First-principles data

Bi₂In₄PSb (No. 82) by B3LYP → unit cell volume 573.4 Å³, number of formula units Z 2
Mg2SnPbO4 (I4mm) by PBE+D3(BJ) → unit cell volume (16 atoms) 275.5 Å³
BiCsKLaS₄ (No. 10) by r²SCAN → unit cell volume (8 atoms) 243.6 Å³
AlSnTi₄W₂ (No. 166) by vdW-DF-C09 → unit cell volume (hexagonal axes, 24 atoms) 391.0 Å³